Within r2SCAN, Sr4Ni3C5 [C2/m] is found to have an absorptive part of the interband relative permittivity at 3 eV of 7.2 and an absorptive part of the interband relative permittivity at 5 eV of 3.6.

AuIn2Te [Pmn21] was studied in r2SCAN+rVV10, where its absorptive part of the interband relative permittivity at 0.5 eV equals 33, its absorptive part of the interband relative permittivity at 0.75 eV equals 38, its absorptive part of the interband relative permittivity at 1 eV equals 42, its absorptive part of the interband relative permittivity at 1.25 eV equals 32, its absorptive part of the interband relative permittivity at 1.5 eV equals 30 and its absorptive part of the interband relative permittivity at 2 eV equals 23.

Within r2SCAN, ordered Sr2.5Ca0.5Ag [Immm, no. 71] is found to have an absorptive part of the interband relative permittivity at 3 eV of 2.2 and an absorptive part of the interband relative permittivity at 5 eV of 1.6.

Within r2SCAN, Ti1 V2 [I4/mmm, no. 139] is found to have an absorptive part of the interband relative permittivity at 0.5 eV of 61, an absorptive part of the interband relative permittivity at 0.75 eV of 45, an absorptive part of the interband relative permittivity at 1 eV of 35, an absorptive part of the interband relative permittivity at 1.25 eV of 27, an absorptive part of the interband relative permittivity at 1.5 eV of 22 and an absorptive part of the interband relative permittivity at 2 eV of 20.

Pt2 Sc3 Zn1 [P-3m1, no. 164] was studied in r2SCAN, where its absorptive part of the interband relative permittivity at 3 eV equals 6.0 and its absorptive part of the interband relative permittivity at 5 eV equals 11.

Within r2SCAN, Sc3 Th5 [P4/mmm, no. 123] is found to have an absorptive part of the interband relative permittivity at 0.5 eV of 130, an absorptive part of the interband relative permittivity at 0.75 eV of 104, an absorptive part of the interband relative permittivity at 1 eV of 69, an absorptive part of the interband relative permittivity at 1.25 eV of 57, an absorptive part of the interband relative permittivity at 1.5 eV of 47 and an absorptive part of the interband relative permittivity at 2 eV of 33.

Within r2SCAN+U, ordered Ba0.5Sr0.5FeO3 [P4/mmm, no. 123] is found to have an absorptive part of the interband relative permittivity at 3 eV of 8.9 and an absorptive part of the interband relative permittivity at 5 eV of 0.73.

As1 Cu1 Se3 Tl1 [P2_1/m, no. 11] was studied in r2SCAN+rVV10, where its absorptive part of the interband relative permittivity at 3 eV equals 18 and its absorptive part of the interband relative permittivity at 5 eV equals 7.1.

Within r2SCAN, Ga2 La1 Mg1 Ni1 [Imm2, no. 44] is found to have an absorptive part of the interband relative permittivity at 3 eV of 12 and an absorptive part of the interband relative permittivity at 5 eV of 6.3.

In2 La1 Ru1 [Cmcm, no. 63] was studied in r2SCAN, where its absorptive part of the interband relative permittivity at 3 eV equals 15 and its absorptive part of the interband relative permittivity at 5 eV equals 9.4.

Cu2 K1 P2 Th1 [P-3m1, no. 164] was studied in r2SCAN, where its absorptive part of the interband relative permittivity at 3 eV equals 10 and its absorptive part of the interband relative permittivity at 5 eV equals 6.0.

Ag2 Au1 Ba1 In1 [Imm2, no. 44] was studied in r2SCAN, where its absorptive part of the interband relative permittivity at 0.5 eV equals 69, its absorptive part of the interband relative permittivity at 0.75 eV equals 41, its absorptive part of the interband relative permittivity at 1 eV equals 38, its absorptive part of the interband relative permittivity at 1.25 eV equals 29, its absorptive part of the interband relative permittivity at 1.5 eV equals 21 and its absorptive part of the interband relative permittivity at 2 eV equals 9.3.